{"compound": "TiZr2C2", "space_group": "Immm", "method": "PBEsol", "minimum optical phonon frequency ω_min at the Γ point (imaginary modes negative) [cm⁻¹]": 205.6}
{"compound": "trigonal Ca(SCN)₂·4H₂O", "space_group": "P3₂21, #154", "method": "r2SCAN+rVV10 and r2SCAN", "Raman shift Δν̃ of the most intense peak [cm⁻¹]": 124, "integrated intensity of the strongest Raman line as a percentage of the total": 7, "scattering efficiency of the strongest Raman line [×10⁻⁹ per cm per sr]": 70, "Raman scattering efficiency dS/dΩ summed over all modes [×10⁻⁹ per cm per sr]": 970, "mean optical dielectric constant": 2.68}
{"compound": "monoclinic NbZrW₂C₄", "space_group": "P2/m, #10", "method": "PBEsol", "theoretical electronic band gap [eV]": 0.00}
{"compound": "Sc4SnC2S", "space_group": "P-6m2", "method": "r²SCAN", "unscreened Drude ħω_p [eV]": 3.71, "minimum principal-axis bare plasma energy ħω_p,min [eV]": 0.25, "lowest plasmon energy [eV]": 0.96, "onset of interband transitions [eV]": 0.83, "width of the transparency window above the plasmon [eV]": 0.00, "absorptance averaged over the solar spectrum in the opaque limit [%]": 55}